{"formula": "KGeBrCl₂", "sg": "Pna2₁, orthorhombic", "xc": "r²SCAN+rVV10", "total spin moment per formula unit [μB]": 0.00}
{"formula": "CrFe₂Si₃", "sg": "Cmmm, orthorhombic", "xc": "r²SCAN", "remark": "another spin order may be lower", "total spin moment per formula unit [μB]": 5.27}
{"formula": "MgVGaO4", "sg": "Imma", "xc": "r²SCAN+rVV10", "remark": "other calculations of this phase find no net moment", "total spin moment per formula unit [μB]": 2.00}
{"formula": "K2ZnP2O7", "sg": "C2", "xc": "r²SCAN", "total spin moment per formula unit [μB]": 0.00}
{"formula": "Y₆CoCl₁₀", "sg": "P1̄, triclinic", "xc": "r²SCAN+rVV10", "total spin moment per formula unit [μB]": 0.00}
{"formula": "PrCoSb₂", "sg": "P4/nmm, tetragonal", "xc": "r²SCAN", "remark": "4f moments left out", "total spin moment per formula unit [μB]": 0.00}
{"formula": "Pa3Al", "sg": "I4/mmm", "xc": "r²SCAN+rVV10", "total spin moment per formula unit [μB]": 0.00}
{"formula": "BaMn₃As₃", "sg": "P6₃/m, hexagonal", "xc": "optB88-vdW", "remark": "other calculations of this phase find no net moment", "total spin moment per formula unit [μB]": 1.01}
{"formula": "MnNiRh₄Ga₂", "sg": "P4/mmm, tetragonal", "xc": "r²SCAN", "total spin moment per formula unit [μB]": 6.94}
{"formula": "Ni₃MoO₄(TeO₃)₂", "sg": "P2₁2₁2₁, orthorhombic", "xc": "r²SCAN+U", "total spin moment per formula unit [μB]": 0.00}
{"formula": "MnFe₃PdNi₃", "sg": "P4mm, tetragonal", "xc": "optB88-vdW", "remark": "another spin order may be lower", "total spin moment per formula unit [μB]": 14.1}
{"formula": "α-BiB3O6", "sg": "C2", "xc": "r²SCAN", "total spin moment per formula unit [μB]": 0.00}
{"formula": "SrLaAlTiO₆", "sg": "P4mm, tetragonal", "xc": "r²SCAN", "total spin moment per formula unit [μB]": 0.00}
{"formula": "Cu₂ZnPdO₄", "sg": "Cmmm, orthorhombic", "xc": "r²SCAN+U", "total spin moment per formula unit [μB]": 0.00}
{"formula": "Li6CoCl8", "sg": "Fm-3m", "xc": "PBE", "remark": "other calculations of this phase find no net moment", "total spin moment per formula unit [μB]": 3.0}
{"formula": "Co₅Ge₂Si₃", "sg": "P2/m, monoclinic", "xc": "PBEsol", "remark": "another spin order may be lower", "total spin moment per formula unit [μB]": 2.15}